Computed values

LiPbSb2 (P4/mmm) | r2SCAN+rVV10 | net spin moment 0.00 μB per atom
cubic ZrPtCuIn (F-43m, cubic) | DFT-r2SCAN | B0 156 GPa